Computed values

| Formula | Space group | Functional | net magnetization [μ_B/atom] |
|---|---|---|---|
| KCu3O(SO4)2Cl | Pnma, #62 | r²SCAN | 0.0 |